DFT results

* AgNbMoO6 [P-421m, #113]: BEEF-vdW density 5.41 g/cm³
* NaTl2BiCl6 [Fm-3m]: r2SCAN+rVV10 density 4.78 g/cm³, cohesive energy 3.00 eV/atom
* Ti6Ni7Al8Si8 [Fm-3m, #225]: r2SCAN meta-GGA density 4.95 g/cm³, energy above competing phases 57 meV/atom, cohesive energy 5.01 eV/atom, states at Fermi level 0.49 per eV per atom
* MgFe3C [R-3m]: r2SCAN meta-GGA density 5.70 g/cm³, energy above competing phases 127 meV/atom, cohesive energy 4.54 eV/atom, states at Fermi level 0.32 per eV per atom
* NaSr2Sn3 [Cmcm, #63]: r2SCAN+rVV10 density 4.61 g/cm³, energy above competing phases -2 meV/atom, cohesive energy 3.21 eV/atom, states at Fermi level 0.22 per eV per atom
* Tl2Hg3Te4 [C2/c, #15]: r2SCAN+rVV10 density 8.72 g/cm³, energy above competing phases -19 meV/atom, cohesive energy 2.12 eV/atom
* rubidium hexafluoroniobate (RbNbF6) [Fm-3m, #225]: r2SCAN meta-GGA density 2.31 g/cm³, cohesive energy 4.94 eV/atom
* Fe2VAl [P4/mmm]: r2SCAN meta-GGA density 6.94 g/cm³, energy above competing phases 78 meV/atom, cohesive energy 4.58 eV/atom, states at Fermi level 0.10 per eV per atom